DFT results

r2SCAN+rVV10 predicts that Mn3FeSn2F12 (space group C2) has a conventional cell volume (36 atoms) of 524.6 Å³ and a volume per atom of 14.57 Å³.

r2SCAN+rVV10 predicts that CsLiCrTe3 (space group P21/m) has a conventional cell volume of 373.2 Å³, a number of formula units Z of 2 and a volume per atom of 31.10 Å³.

PBEsol predicts that Cd3Al3Sb2AsSe3 (space group Cm) has a conventional cell volume (Z = 2) of 655.5 Å³ and a volume per atom of 27.31 Å³.

MACE-MPA-0 (machine-learned potential) gives AgAl3 (space group P4/mmm) a conventional cell volume of 66.71 Å³, a number of formula units Z of 1 and a volume per atom of 16.68 Å³.

r2SCAN predicts that Nb12Si11B (space group Amm2) has a conventional cell volume (Z = 2) of 721.4 Å³.

PBEsol gives CoNiSi (space group F-43m) a conventional cell volume of 148.7 Å³ and a number of formula units Z of 4.

r2SCAN predicts that (NH4)3CuAl4(NH3)F16 (space group P1) has a conventional cell volume of 339.2 Å³ and a number of formula units Z of 1.

LDA gives NaIrSe2 (space group P-3m1) a conventional cell volume (4 atoms) of 79.25 Å³.

PBEsol predicts that calcite-type VBO3 has a conventional cell volume (hexagonal axes) of 263.5 Å³, a number of formula units Z of 6 and a volume per atom of 8.783 Å³.

PBEsol predicts that CoInAl4 (space group Pm) has a conventional cell volume (Z = 1) of 101.4 Å³.

PET-OMat-S (machine-learned potential) predicts that TiO2-II (space group Pbcn) has a conventional cell volume of 126.2 Å³, a number of formula units Z of 4 and a volume per atom of 10.52 Å³.

SevenNet-l3i5 (machine-learned potential) predicts that YVSe4 (space group I41/a) has a conventional cell volume (Z = 4) of 592.2 Å³.

r2SCAN predicts that Ge5C7 (space group Cm) has a conventional cell volume of 295.3 Å³ and a number of atoms in the cell of 24.

SevenNet-l3i5 (machine-learned potential) gives Ag2Zn5Al (space group Pbam) a conventional cell volume (Z = 2) of 255.4 Å³ and a volume per atom of 15.96 Å³.

PBEsol gives InB4N5 (space group Imm2) a conventional cell volume of 145.9 Å³, a number of formula units Z of 2 and a volume per atom of 7.296 Å³.

PBEsol gives V3Cr3Ge2 (space group Pmm2) a conventional cell volume of 98.39 Å³ and a number of atoms in the cell of 8.

r2SCAN+rVV10 predicts that TiSnO (space group P3m1) has a conventional cell volume of 55.56 Å³ and a number of atoms in the cell of 3.

B3LYP predicts that CeRu4Sb12 (space group Im-3) has a conventional cell volume of 842.2 Å³, a number of formula units Z of 2 and a volume per atom of 24.77 Å³.

PBEsol gives Ga2Al2SiO8 (space group C2/m) a conventional cell volume (26 atoms) of 264.1 Å³ and a volume per atom of 10.16 Å³.

HSE06 gives Rh3Ni3Cu2Al8 (space group P4/mmm) a conventional cell volume of 202.4 Å³ and a number of formula units Z of 1.

r2SCAN+SOC gives SrAu5 (space group F-43m) a conventional cell volume of 487.1 Å³, a number of formula units Z of 4 and a volume per atom of 20.30 Å³.

r2SCAN+rVV10 gives TlBaBiSnTe5 (space group P3m1) a conventional cell volume of 316.7 Å³, a number of formula units Z of 1 and a volume per atom of 35.19 Å³.

r2SCAN-L predicts that cubic NiS2 has a conventional cell volume (12 atoms) of 184.8 Å³.

PBE+U gives Gd4Pd3Bi8 (space group P-4m2) a conventional cell volume (Z = 1) of 411.1 Å³ and a volume per atom of 27.41 Å³.